Simulation summary

PET-OMat-S (machine-learned potential) gives Au2Pd2Sr2SiGe3 (space group C2, #5) a cell volume V (20 atoms) of 415.5 Å³.
r2SCAN+rVV10 gives MoSbS4 (space group P-1, #2) a cell volume V of 257.4 Å³ and a number of atoms in the cell of 12.
DFT (r2SCAN) predicts that AlPtLi2 (space group F-43m, #216) has a cell volume V (16 atoms) of 217.1 Å³.
DFT (r2SCAN) predicts that Hg3SSeTe (space group P3m1, #156) has a cell volume V of 181.5 Å³ and a number of formula units Z of 1.